Calculated properties

rhombohedral MgBeZn2S4 [R3m, no. 160]; DFT-PBEsol; hole effective mass (harmonic mean over directions) 0.522 m0; GH 30.34 GPa; E_VRH 80.25 GPa; elastic stiffness coefficient c11 121.0 GPa; elastic stiffness coefficient c12 52.67 GPa
monoclinic ScPu2Br6 [C2/m, no. 12]; r2SCAN+rVV10 shifted to the HSE06 gap; theoretical absorption onset relative to the band gap 0.02 eV; energy at which direct absorption first reaches 10 per micrometre 0.90 eV; ideal solar cell efficiency for a 0.5 μm thick absorber with direct absorption only 27.9 %
Mn2VTe5 [P-1]; r2SCAN+rVV10; crystallographic density Dx 6.37 g cm⁻³; signed distance to the hull of all other phases (positive above) 31 meV atom⁻¹; cohesive energy Ec 3.52 eV atom⁻¹; density of states at the Fermi level 0.41 per eV per atom
KFeCl3 [Pnma]; r2SCAN+U; K-site Vzz 0.97 ×10²¹ V/m²; asymmetry parameter of the electric field gradient at K 0.83; unsigned quadrupole coupling constant (QCC) of K 1.42 MHz; highest zero-field quadrupole resonance frequency of the K nuclei 0.787 MHz; Fe-site Vzz 16.2 ×10²¹ V/m²; asymmetry parameter of the electric field gradient at Fe 0.16
tetragonal AgNiTe [P4/nmm, no. 129]; DFT-r2SCAN; CIELAB lightness L* 69; a* -5; b* coordinate in CIELAB colour space -8; C*ab 9
triclinic C11H12ClNO4S [P-1, no. 2]; DFT-HSE06; theoretical min. direct gap 3.75 eV; theoretical fundamental gap including spin–orbit effects 3.72 eV
rhombohedral CaTi(BO3)2 [R-3, no. 148], at a temperature of 600 K; DFT-r2SCAN; wavenumber below which modes carry 50% of the heat in a polycrystal with 100 nm grains 117 cm^-1; wavenumber below which modes carry 90% of the heat in a polycrystal with 100 nm grains 314 cm^-1
C5H6N2 [P212121]; r2SCAN+rVV10; 44 component of the elastic stiffness tensor in Voigt notation 6.7 GPa; 55 component of the elastic stiffness tensor in Voigt notation 4.2 GPa; 66 component of the elastic stiffness tensor in Voigt notation 8.3 GPa
orthorhombic Y4IrSe2S [Imma, no. 74]; DFT-r2SCAN; mean Bader basin volume V_Bader of Y 15.6 Å^3; mean Bader basin volume V_Bader of Ir 34.4 Å^3; mean Bader basin volume V_Bader of Se 32.6 Å^3; mean Bader basin volume V_Bader of S 28.4 Å^3
tetragonal Al2TeSe4 [I4/m, no. 87]; SOGGA; softest optical mode frequency at q = 0 (negative if unstable) 93.42 cm^-1; one-third of the trace of the high-frequency dielectric tensor 10.26; directionally averaged long-wavelength refractive index 3.203; refractive index difference ne − no -0.721
MnAl6 [Cmcm], (001) surface, ending in 2 Al over Al and, on the other side, ending in Al over MnAl2; DFT-r2SCAN; γ_avg 1.43 J/m2; mean tensile surface stress averaged over in-plane directions 1.0 N/m
Ti(PO4)F [C2/c], holes; HSE06 + SOC; max. power factor/τ (T = 300 K) 16 ×10¹⁰ W/(m K² s); max. power factor/τ (T = 600 K) 23 ×10¹⁰ W/(m K² s); max. power factor/τ (T = 900 K) 28 ×10¹⁰ W/(m K² s)
cubic LiPd2Sn [Fm-3m, no. 225]; DFT-HSE06 (remark: without LO-TO splitting); highest Γ-point phonon frequency 351 cm^-1
tetragonal Y5Ir2Zn [I4/mcm, no. 140]; DFT-r2SCAN; ρ × λ (worst axis) 26.5 ×10⁻¹⁶ Ω m²
monoclinic aluminium niobate, F_O, Wyck. 4i, x/a = 0.14, y/b = 0, z/c = 0.03; DFT-HSE06; charge-state transition level (+/0) referenced to the VBM 3.93 eV; charge-state transition level (+/0) under the CBM 1.18 eV
triclinic LaVS4 [P-1, no. 2]; r2SCAN+rVV10 (remark: the magnetic order is undecided); site magnetic moment (max.) 1.12 μB; spontaneous magnetization 0.09 T; abs(P(EF)) 19 %; min(E_non-FM) − EFM 0.0 meV per magnetic atom